BLYP+SOC gives hexagonal Hg2MgSe3 (space group P63mc) (remark: doubtful: it includes the strain energy of another functional's geometry) a formation energy of -0.5 eV atom⁻¹. PET-OMAD-S (machine-learned potential) predicts that tetragonal TlGaS2 (thallium gallium sulfide) (space group I4/mcm) has a formation energy of -0.6 eV atom⁻¹. SCAN+rVV10 predicts that monoclinic Al2Se5 (space group C2/m) has a formation energy of -0.7 eV atom⁻¹. DFT-LDA predicts that hexagonal YAlO3 (space group P63/mmc) has a formation energy of -3.6 eV atom⁻¹. In experiments on YAlO3 (perovskite, Pnma), the formation enthalpy is -1813.4 kJ/mol (298 K). optPBE-vdW gives tetragonal FeNiSi2Ti (space group I-4m2) a formation energy of -0.5 eV atom⁻¹. r2SCAN meta-GGA gives rhombohedral CrMoO6V2 (space group R3) (remark: doubtful: it includes the strain energy of another functional's geometry) a formation energy of -2.3 eV atom⁻¹. GGA-PBEsol predicts that tetragonal Co4Mn3Si (space group I4/mmm) has a formation energy of -0.2 eV atom⁻¹. r2SCAN meta-GGA gives trigonal Bi5NiPd10Te7 (space group P3m1) a formation energy of -0.3 eV atom⁻¹. r2SCAN meta-GGA gives CuCdAlTe3 (space group Cc) a formation energy of -0.5 eV atom⁻¹. HSE06 hybrid DFT gives tetragonal FeNiRh2Zr8 (space group P422) (1/1 superlattice) (remark: doubtful: it includes the strain energy of another functional's geometry) a formation energy of -0.3 eV atom⁻¹. SCAN gives TaIrRhZn (space group I-4m2) (remark: doubtful: it includes the strain energy of another functional's geometry) a formation energy of -0.7 eV atom⁻¹. r2SCAN meta-GGA predicts that CaCu3In2 (space group Cmcm) has a formation energy of -0.1 eV atom⁻¹. r2SCAN+rVV10 gives orthorhombic AuClF3P (space group Pnma) a formation energy of -1.9 eV atom⁻¹. r2SCAN+rVV10 predicts that triclinic Cl6CsCuI (space group P1) has a formation energy of -0.9 eV atom⁻¹. rVV10 gives tetragonal AlIr4Mn2Tl (space group P4/mmm) (remark: not the ground state) a formation energy of -0.1 eV atom⁻¹. HSE06 hybrid DFT predicts that rhombohedral B8Ce15N25 (space group R-3c) has a formation energy of -1.4 eV atom⁻¹.